First-principles data

Calculations on cubic V6AlP (Pm-3, cubic) with r2SCAN meta-GGA yield an optical dielectric constant (real part, 633 nm) of 0.65 and an imaginary part of the dielectric function at 633 nm of 31.
Calculations on tetragonal BaPd4Ge4 (I4/m, tetragonal) with r2SCAN meta-GGA yield an optical dielectric constant (real part, 633 nm) of -9.9 and an imaginary part of the dielectric function at 633 nm of 24.
Calculations on Sr2PtSb2 (C2/m) with r²SCAN+rVV10 yield an optical dielectric constant (real part, 633 nm) of 6.4 and an imaginary part of the dielectric function at 633 nm of 9.9.
With r2SCAN meta-GGA, we obtain for orthorhombic Ca2Pt5Au5 (Pmmm, orthorhombic) an optical dielectric constant (real part, 633 nm) of -6.3 and an imaginary part of the dielectric function at 633 nm of 21.
With r2SCAN meta-GGA, we obtain for BaAu4Sn6 (P-6m2) an optical dielectric constant (real part, 633 nm) of -15 and an imaginary part of the dielectric function at 633 nm of 27.
Calculations on tetragonal YPd2Al2 (I4/mmm, tetragonal) with r2SCAN meta-GGA yield an optical dielectric constant (real part, 633 nm) of -13 and an imaginary part of the dielectric function at 633 nm of 7.4.
Calculations on ThRh2Si2 (I4/mmm) with r2SCAN meta-GGA yield an optical dielectric constant (real part, 633 nm) of 1.1 and an imaginary part of the dielectric function at 633 nm of 16.
Calculations on orthorhombic LaNiNb2N4 (Cmcm, orthorhombic) with r2SCAN meta-GGA yield an optical dielectric constant (real part, 633 nm) of 10 and an imaginary part of the dielectric function at 633 nm of 19.
Calculations on trigonal Ag2Au9Al4 (P-3m1, trigonal) with r2SCAN meta-GGA yield an optical dielectric constant (real part, 633 nm) of -18 and an imaginary part of the dielectric function at 633 nm of 11.
Calculations on monoclinic Sc2Pt2Si (C2/c, monoclinic) with r2SCAN meta-GGA yield an optical dielectric constant (real part, 633 nm) of -0.79 and an imaginary part of the dielectric function at 633 nm of 17.
With r2SCAN meta-GGA, we obtain for tetragonal Sc2RuAg3 (P4/mmm, tetragonal) an optical dielectric constant (real part, 633 nm) of -4.1 and an imaginary part of the dielectric function at 633 nm of 14.
With r2SCAN meta-GGA, we obtain for tetragonal Ta3RhIr2 (P4/mmm, tetragonal) an optical dielectric constant (real part, 633 nm) of 12 and an imaginary part of the dielectric function at 633 nm of 17.
Calculations on orthorhombic CaLa2Zn2 (Cmcm, orthorhombic) with r2SCAN meta-GGA yield an optical dielectric constant (real part, 633 nm) of -9.4 and an imaginary part of the dielectric function at 633 nm of 19.
Calculations on orthorhombic Ba3MgGa (Cmcm, orthorhombic) with r²SCAN+rVV10 yield an optical dielectric constant (real part, 633 nm) of -4.7 and an imaginary part of the dielectric function at 633 nm of 12.
Calculations on tetragonal Sr2Pt4In3Bi (P-4m2, tetragonal) with r2SCAN meta-GGA yield an optical dielectric constant (real part, 633 nm) of -11 and an imaginary part of the dielectric function at 633 nm of 12.
Calculations on Zn3InGa3 (P63/mmc) with r2SCAN meta-GGA yield an optical dielectric constant (real part, 633 nm) of -44 and an imaginary part of the dielectric function at 633 nm of 29.
Calculations on rhombohedral La2RuZn16 (R3m, rhombohedral) with r2SCAN meta-GGA yield an optical dielectric constant (real part, 633 nm) of -8.9 and an imaginary part of the dielectric function at 633 nm of 25.
Calculations on V3Ru4Ge (R-3m) with r2SCAN meta-GGA yield an optical dielectric constant (real part, 633 nm) of 10 and an imaginary part of the dielectric function at 633 nm of 45.
Calculations on tetragonal SrHfTiIr2 (I-4m2, tetragonal) with r2SCAN meta-GGA yield an optical dielectric constant (real part, 633 nm) of 4.9 and an imaginary part of the dielectric function at 633 nm of 17.
Calculations on Zr2IrAu (Amm2) with r2SCAN meta-GGA yield an optical dielectric constant (real part, 633 nm) of 2.5 and an imaginary part of the dielectric function at 633 nm of 17.
Calculations on orthorhombic TiMnAl2 (Cmcm, orthorhombic) with r2SCAN meta-GGA yield an optical dielectric constant (real part, 633 nm) of 1.6 and an imaginary part of the dielectric function at 633 nm of 21.
With r2SCAN meta-GGA, we obtain for hexagonal Mg5Hg3 (P6_3/mcm, hexagonal) an optical dielectric constant (real part, 633 nm) of -25 and an imaginary part of the dielectric function at 633 nm of 22.
Calculations on rhombohedral Y4Rh9Si5 (R-3m, rhombohedral) with r2SCAN meta-GGA yield an optical dielectric constant (real part, 633 nm) of -2.4 and an imaginary part of the dielectric function at 633 nm of 21.
Calculations on orthorhombic Rh4Pt (Immm, orthorhombic) with r2SCAN meta-GGA yield an optical dielectric constant (real part, 633 nm) of -36 and an imaginary part of the dielectric function at 633 nm of 30.